UTiO5 (space group Pbcm) / HSE06+D3 / calculated band gap: 2.7 eV
BiSbS3 (space group Pnma) / r²SCAN / calculated band gap: 1.5 eV
wurtzite ZnS (space group P63mc), (0001) in-plane biaxial strain of +2.25% / PET-OMat-S (machine-learned potential) / lowest optical phonon at the zone centre (negative if imaginary): 73.31 cm⁻¹
Pb4Bi2O7 (space group C2/m) / HSE06 / calculated band gap: 2.3 eV
Rb4Si2GeCS2 (space group Cm) / GGA-PBE (remark: doubtful) / hole mass (harmonic mean over directions): 1.884 m_e
calcite-type AlBO3 / GGA-PBEsol / hole mass (harmonic mean over directions): 1.253 m_e / shear modulus (Hill average): 143.2 GPa / Young's modulus (Hill average): 352.2 GPa / elastic constant C11: 506.8 GPa / elastic constant C12: 145.4 GPa
Ni3W (space group Pmmn) / r²SCAN / bulk modulus: 273 GPa
SnAgPd2 (space group P-6m2) / r²SCAN / volume: 19 Å³/atom
CaLu2Ag2S5 (space group C2/m) / HSE06 / calculated least direct gap: 3.19 eV
Sn3HfO6 (space group P4/mmm), pressurized to 4 GPa / LDA / calculated band gap: 1.8 eV
CoAgCs3O4 (space group C2/m) / r²SCAN / density: 4.40 g/cm³ / cohesive energy: 3.56 eV/atom
ordered Cd0.75Zn0.25Te (space group I-42m), temperature: 300, bands: hse06, carriers: electrons, doping: 19 / AMSET (r²SCAN's bands fitted to HSE06's, with spin-orbit coupling) / mobility of electrons at 300 K by AMSET: 608 cm²/(V s) / mobility of electrons at 300 K by AMSET along the second-best axis: 602 cm²/(V s) / share of polar phonons in the pure crystal's scattering of electrons at 300 K: 97 % / rate at which polar phonons scatter electrons in the pure crystal at 300 K: 25.5 per ps / mobility with 10¹⁹ electrons per cm³ at 300 K by AMSET: 553 cm²/(V s) / conductivity with 10¹⁹ electrons per cm³ at 300 K by AMSET: 887 S/cm